[r2SCAN+D3] L-SbOF (Pnma): crystal density = 5.32 g/cm3, E_compound − E_competing phases = -9 meV per atom
[PBE] TiTa₂AsN (#63): magnetic moment = 0.00 μ_B/atom
[r2SCAN+rVV10, under hydrostatic pressure] indium(I) iodide (#63): bulk modulus K under hydrostatic loading = 19 GPa
[r2SCAN] Sr₅Sn₃ (#140): rms electron velocity at the Fermi level = 1.92 10⁵ m/s, middle plasma frequency divided by the lowest = 1.1
[PBE+D3] Ag₂CuSn (#119): electronic density of states near the Fermi level (within about 0.2 eV) = 0.252 states/eV per atom
[r2SCAN] half-Heusler MnNiSb: formation enthalpy = -0.38 eV atom⁻¹
[PBE] La₇Ir₃ (#186): crystal density = 8.64 g/cm3, E_compound − E_competing phases = -12 meV per atom, cohesive energy = 5.73 eV atom⁻¹, total DOS at the Fermi energy = 1.22 per eV per atom
[HSE06] zinc-blende cadmium oxide: calculated band-gap energy = 1.00 eV; vs experiment: CdO (Fm-3m): optical gap 2.2 eV